Simulation summary

Y6CoGa2 (P-62m) by r2SCAN meta-GGA -> orbital-resolved DOS at E<sub>F</sub> for Y 4d (eV⁻¹ per Y atom) 0.78, orbital-resolved DOS at E<sub>F</sub> for Co 3d (eV⁻¹ per Co atom) 0.97, orbital-resolved DOS at E<sub>F</sub> for Ga 4s (eV⁻¹ per Ga atom) 0.035, orbital-resolved DOS at E<sub>F</sub> for Ga 4p (eV⁻¹ per Ga atom) 0.57
CsKLa2Mg8Al8N16 (I4/m), no spin by r2SCAN meta-GGA -> volume per atom 13 Å³/atom